## Zr2Ti2Si3GeTe4 (C2)
HSEsol results
remark: doubtful: it includes the strain energy of another functional's geometry
energy relative to the Fmm2 order: -2.537 meV/atom

## LaNiGa(11-20) surface (P63/mmc), slab thickness = 8.5 Å
r2SCAN results
work function: 3.58 eV

## Tl3Sc2UTe6 (C2/m)
r2SCAN+rVV10 results
calculated least direct gap: 0.60 eV
calculated band gap with spin-orbit coupling: 0.39 eV

## CoSn2 on F-terminated diamond(001)
r2SCAN results
interface energy: -3.87 J/m²

## Zn4Be3Si3O12S (P-43n), temperature: 300 K
r2SCAN results
frequency below which heat is carried in 100 nm grains (50%): 79 cm-1
frequency below which heat is carried in 100 nm grains (90%): 174 cm-1

## Nb6VRu (I4/mmm)
r2SCAN results
energy of formation: -0.13 eV/atom

## RuOsB2 (P-6m2)
r2SCAN results
net moment: 0.00 μB/atom

## Rb2Sn2O3 (I213), (110) surface
r2SCAN results
remark: may be polar
surface energy: 0.51 J/m2

## MgIn5O8 (F-43m)
N12 results
volume: 13.4 Å³/atom

## IrSbSe (P21/c)
HSE06 results
calculated smallest direct gap: 1.431 eV

## Ba2Pd3Cu (R-3m)
r2SCAN results
shear modulus: 22.7 GPa
Young's modulus: 61.7 GPa
Poisson ratio: 0.36
density: 8.59 g/cm³
hydrostatic bulk modulus: 72.9 GPa
universal anisotropy index: 0.46

## In6WO12 (R-3)
DD-RSH-CAM results
calculated band gap: 4.45 eV

## Ti3Mn3C (Fd-3m), double counting: fixed, bands: pbesol, kelvin: 600
PBEsol+DMFT at 600 K with a fixed double counting, paramagnetic results
paramagnet's gap by DMFT: 0.0 eV
mass enhancement by DMFT: 1.49
electronic heat capacity coefficient γ by DMFT, per formula unit: 26.8 mJ/(mol K²)
paramagnet's largest lasting local moment along one axis by DMFT: 0.66 μB
largest instantaneous local moment along one axis by DMFT: 2.13 μB

## gold(I) iodide (P42/ncm)
r2SCAN+rVV10 results
mean Bader basin volume (Au): 24.1 Å³
mean Bader basin volume (I): 39.7 Å³

## Rb2PdCdHgCl8 (Cm)
r2SCAN+D3(BJ)-ATM results
mean electronic relative permittivity: 3.326
long-wavelength refractive index (mean over directions): 1.824

## YZr2Ni9 (R-3m)
HISS results
volume: 13.3 Å³/atom